Computed values

We ran HSE06 on α-V₂O₅ (Pmmn) and found that its cell volume (14 atoms) is 193.5 Å³.

When TiRh2Zn (P4/mmm) is calculated with MS-PBEl, the cell volume is 56.02 Å³ and the number of atoms in the cell is 4.

We ran r2SCAN+rVV10 on C₇H₁₂N₄O₅ (P2₁) and found that its cell volume is 462.6 Å³, its number of atoms in the cell is 56 and its volume per atom is 8.260 Å³.

We ran LDA on Sn₂GeZnO₄ (Pm) and found that its cell volume (8 atoms) is 127.6 Å³.

We ran PBEsol on cubic perovskite SrNbO₃ (Pm3̄m) and found that its cell volume is 64.89 Å³, its number of formula units Z is 1 and its volume per atom is 12.98 Å³.

When calcite CaCO3 (R-3c) is calculated with SCAN+rVV10, the cell volume (hexagonal axes) is 364.5 Å³ and the number of formula units Z is 6.

We ran SevenNet-l3i5 (machine-learned potential) on Ba₂Mg₆GaSi₂ (Cm) and found that its cell volume is 1191 Å³ and its number of atoms in the cell is 44.

We ran LDA on HgZnTe₂ (P3m1) and found that its cell volume is 122.1 Å³ and its number of formula units Z is 1.

We ran AM05 on SnCoGe (F4̄3m) and found that its cell volume is 201.7 Å³ and its number of formula units Z is 4.

We ran r²SCAN on RhInSn (I4/mmm) and found that its cell volume (12 atoms) is 253.4 Å³.

We ran r²SCAN on SbAlO₃ (R3m) and found that its cell volume (hexagonal axes, Z = 3) is 171.2 Å³.

We ran MACE-MPA-0 (machine-learned potential) on RuIrSi4 (R-3m) (remark: doubtful: it relaxed to a cell whose proportions differ from the given one's by over 8%) and found that its cell volume (hexagonal axes) is 279.3 Å³, its number of formula units Z is 3 and its volume per atom is 15.52 Å³.

When Cs₂LiCoCl₆ (R3̄m) is calculated with r2SCAN+rVV10, the cell volume (hexagonal axes) is 1487 Å³ and the number of atoms in the cell is 60.

When Co₁₈Ge₁₇B (Imm2) is calculated with r²SCAN, the cell volume is 959.0 Å³ and the number of atoms in the cell is 72.

We ran r²SCAN on TiCoPtZn (F4̄3m) (remark: not the ground state) and found that its cell volume (Z = 4) is 220.0 Å³.

When La₂GeSe (P4/mmm) is calculated with r2SCAN+rVV10, the cell volume (Z = 1) is 117.2 Å³.

We ran MACE-MPA-0 (machine-learned potential) on ZrHfTi2N4 (C2/m) and found that its cell volume is 172.7 Å³, its number of atoms in the cell is 16 and its volume per atom is 10.80 Å³.

When B1 AlP is calculated with SevenNet-0 (machine-learned potential), the cell volume is 129.7 Å³ and the number of formula units Z is 4.

When Sr6GeAsN2 (Pmn21) is calculated with r²SCAN, the cell volume (Z = 2) is 534.4 Å³.

We ran SevenNet-l3i5 (machine-learned potential) on LaIn₂BiTe₄ (P2/m) and found that its cell volume is 295.5 Å³ and its number of formula units Z is 1.

When Na2Zn7Sn2As8 (P-4m2) is calculated with r2SCANh, the cell volume is 422.2 Å³ and the number of formula units Z is 1.

When Na4Np3PuTe8 (R-3m) is calculated with r2SCAN+rVV10, the cell volume (hexagonal axes) is 1565 Å³ and the number of atoms in the cell is 48.

When YFBr₂ (Immm) is calculated with r2SCAN+D3(BJ), the cell volume (8 atoms) is 228.3 Å³.

We ran LDA on SrSbO₃ (Pm3̄m) and found that its cell volume is 72.03 Å³, its number of atoms in the cell is 5 and its volume per atom is 14.41 Å³.